First-principles data

- cubic BiAg₇O₈ (Fm3̄m): r²SCAN magnetic moment 0.00 μB per formula unit
- hexagonal Fe₂RbF₇ (P6̄2m): r2SCAN+U magnetic moment 0.00 μB per formula unit